{"compound": "BaZrCl6", "space_group": "C2/c", "method": "r2SCAN+rVV10", "computed band gap [eV]": 3.77}
{"compound": "germanium-arsenic-tellurium-sulfur glass (12 at.% Ge, 30 at.% As, 26 at.% Te and 32 at.% S)", "method": "r2SCAN+rVV10", "remark": "a learned potential made the glass", "specific heat capacity in the harmonic approximation at 500 K [J g⁻¹ K⁻¹]": 0.325, "specific heat capacity in the harmonic approximation at 600 K [J g⁻¹ K⁻¹]": 0.328}
{"compound": "Co2MnAl", "space_group": "P4/mmm", "method": "HSE06", "remark": "doubtful", "lowest optical phonon frequency at Γ (imaginary shown as negative) [cm-1]": 120.3}
{"compound": "Li2ZnRhF8", "space_group": "Cmmm", "method": "r²SCAN", "rhodium site moment [μ_B]": 0.56}
{"compound": "SrCaAlNbO6", "space_group": "F-43m", "method": "vdW-DF-cx", "bulk modulus B [GPa]": 183}
{"compound": "Y3SeS2", "space_group": "P-3m1", "method": "r²SCAN", "per-atom electron population of the occupied Y(4d) states": 2.2, "per-atom electron population of the occupied Se(4p) states": 4.6, "centre of gravity of the occupied Se 4p states with respect to the Fermi energy [eV]": -5.17, "per-atom electron population of the occupied S(3p) states": 4.6, "centre of gravity of the occupied S 3p states with respect to the Fermi energy [eV]": -5.65}
{"compound": "Li2TeIBr5", "space_group": "Cm", "system": "-1% strain applied along the [100] axis", "method": "r2SCAN+D3(BJ)", "volume [A^3/atom]": 28.8}
{"compound": "Sc2ZrZn", "space_group": "Imm2", "method": "r²SCAN", "magnitude of CQ(Zn) [MHz]": 1.84, "max. NQR freq. (Zn) [MHz]": 0.530}
{"compound": "Lu2GeO5", "space_group": "P21/c", "method": "r²SCAN", "computed band gap [eV]": 4.26}
{"compound": "Pd3Bi2Se2", "space_group": "I213", "method": "r²SCAN", "D(EF) with spin-orbit interaction [per eV per atom]": 0.28}
{"compound": "ZrBrCl", "space_group": "P21/m", "system": "sheet, number of layers: 1", "method": "rVV10", "energy of cleavage [J m⁻²]": 0.31}
{"compound": "RbAgBrCl", "space_group": "Cmcm", "method": "r2SCAN+rVV10", "ΔE(VB1–VB2) [eV]": 0.00}
{"compound": "Li6NiCo(CO3)2(PO4)2", "space_group": "Pm", "method": "HSE06", "computed band gap [eV]": 4.89}
{"compound": "NaScTiO4", "space_group": "Pnma", "method": "HSE06", "computed smallest direct gap [eV]": 4.25}
{"compound": "BiSb3Te6", "space_group": "Cm", "method": "PET-OMAD-S+D3(BJ) (machine-learned potential)", "remark": "without LO-TO splitting", "highest phonon wavenumber at q = 0 (without LO–TO splitting) [cm-1]": 169}
{"compound": "BaBe2Sb2", "space_group": "P-3m1", "method": "r2SCAN+rVV10", "magnetic moment [μ_B/atom]": 0.00}
{"compound": "carbon dioxide (CO2)", "space_group": "P42/mnm", "system": "under an applied pressure of 1.5 GPa", "method": "HSE06+D3", "computed lowest direct bandgap [eV]": 8.975}
{"compound": "Fd-3m NdPt2(110) on Fm-3m CdF2(110)", "method": "r2SCAN+rVV10 with HSE06 band edges", "remark": "this method failed a lab check: a barrier's change between two metals on one substrate; 4f levels left out", "n-SBH [eV]": 0.242, "p-SBH [eV]": 4.98}
{"compound": "ordered Hg0.5Zn0.5S", "space_group": "Pmn21", "method": "r²SCAN", "most intense Raman peak [cm-1]": 61, "strongest Raman peak area as % of total spectral area": 25, "Raman scattering efficiency S of the strongest mode [×10⁻⁹ per cm per sr]": 620, "total Raman scattering efficiency [×10⁻⁹ per cm per sr]": 2500, "mean ε∞": 6.89}
{"compound": "YAu3Si2", "space_group": "C2/m", "method": "r²SCAN", "absorption cross section per particle volume (C_abs/V) for a small sphere immersed in water, 400 to 700 nm [μm²/μm³]": 17, "absorption cross section per particle volume (C_abs/V) for a small sphere immersed in water, 700 to 1350 nm [μm²/μm³]": 5.3}
{"compound": "TaZrCrRu", "space_group": "P4mm", "method": "HSE06", "remark": "without LO-TO splitting", "highest phonon wavenumber at q = 0 (without LO–TO splitting) [cm-1]": 266}
{"compound": "TiN contact on CdS(000-1)", "method": "r²SCAN", "interface energy [J m⁻²]": 0.79}
{"compound": "zinc blende beryllium telluride", "system": "native Te interstitial, at the defect's most favorable μ limit", "method": "r2SCAN with HSE06 band edges", "defect formation energy at the valence band maximum (q = +2) [eV]": 3.73, "defect formation energy at the valence band maximum (q = +1) [eV]": 3.96, "defect formation energy at the valence band maximum (q = 0) [eV]": 4.39, "defect formation energy at the valence band maximum (q = -1) [eV]": 7.75, "defect formation energy at the valence band maximum (q = -2) [eV]": 10.14}
{"compound": "CsAsCl6", "space_group": "F-43m", "method": "r²SCAN", "volume [A^3/atom]": 34.1}
{"compound": "Sb(0001)/S-terminated Ti2SC(0001) interface", "method": "r2SCAN+rVV10", "equilibrium interfacial distance d0 [Å]": 2.98}
{"compound": "VRh2Pt", "space_group": "Ama2", "method": "r²SCAN", "EPC constant λ": 0.431, "electron mean free path λ (300 K) [nm]": 4.745}
{"compound": "La2Zn5Sn", "space_group": "Cmcm", "method": "r²SCAN", "mean ε2 over 800–2500 nm (interband only, no Drude term)": 35}
{"compound": "Cs2Cu(SeO4)2·4H2O", "space_group": "P21/c", "method": "r²SCAN", "net magnetization [T]": 0.035}
{"compound": "Ni4Ag5", "space_group": "I4/mmm", "system": "constrained to the Ni4Cu5 lattice", "method": "r²SCAN", "⟨dNN⟩ [Å]": 2.357, "average distance from the Ag site to its 12 nearest neighbors [Å]": 2.525}
{"compound": "Ba6AgAu3", "space_group": "P21/m", "method": "r²SCAN", "nearest-neighbour bond length d(Ba–Au) [Å]": 3.24, "nearest-neighbour bond length d(Ba–Ag) [Å]": 3.52}
{"compound": "C8H4N2", "space_group": "P21/c", "method": "r2SCAN+rVV10", "energy above the ground-state hull [meV atom⁻¹]": 314, "cohesive energy (E_coh) [eV/atom]": 5.59, "density [g/cm^3]": 1.40}
{"compound": "Ca3NiMnO6", "space_group": "R-3c", "method": "r2SCAN+U", "C11 [GPa]": 230, "C12 [GPa]": 85.2, "C13 [GPa]": 66.3, "C33 [GPa]": 316, "C44 [GPa]": 74.3, "C14 [GPa]": 9.7}